Simulation summary

Crystal; Space group; Case; Functional; Curie-Weiss temperature by the fit to orders in HSE06 [K]
Mn2FeTaO6; R3; transition: Néel; HSE06 fit to orders; -320